First-principles data

HSE06+D3 predicts that Ca2In2S5 (#164) (temperature: 300) has a lattice part of the thermal conductivity parallel to c at 300 K (Boltzmann transport theory, HSE06 hybrid DFT) of 2.18 W/m·K.
HSE06+D3 gives ilmenite-type MgGeO3 (R-3) (temperature: 300) a lattice part of the thermal conductivity parallel to c at 300 K (Boltzmann transport theory, HSE06 hybrid DFT) of 16.91 W/m·K.